Simulation summary

## Ca₂Zn₂Ge [C2/m]
r2SCAN results
density of electronic states at εF: 0.29 per eV per atom

## Bi2Ti2O7 [Fd-3m]
r²SCAN shifted to the HSE06 gap results
long-wavelength limit of the optical refractive index n∞: 2.58
optical permittivity ε_opt: 6.63
n(589 nm): 2.72
Abbe number Vd: 14
photon energy hν at the 1 per micron onset of direct absorption: 3.93 eV
calculated optical absorption onset relative to Eg: 0.02 eV

## C8H8Cl2CuN4O8 [C2/c]
r²SCAN+rVV10 results
compression modulus: 30 GPa

## Ni₃AuSi₆ [R3̄m]
r2SCAN results
DOS at EF with SOC: 0.15 per eV per atom

## SrScSi [P4/nmm]
r2SCAN results
density of electronic states at εF: 0.12 per eV per atom

## TaV14Mo [Cmmm]
r2SCAN results
average Bader volume of Ta: 18.6 Å^3
average Bader volume of V: 13.2 Å^3
average Bader volume of Mo: 19.5 Å^3

## Ba₂MnP₂ [Ibam]
r²SCAN+rVV10 results
largest sphere-integrated spin magnetisation: 3.87 μB

## Co2Ag2Cu3 [Cm], Pb substituting for Ag (next to 4 Ag, 5 Co and 3 Cu), 1 in 10
PBEsol results
density of states N(E) averaged over approximately EF ± 0.4 eV: 0.724 states/eV per atom
spin polarisation in the vicinity of the Fermi level: -55.28 %
total spin magnetic moment of the cell: 15.13 μB
maximum atom-resolved spin moment: 1.642 μB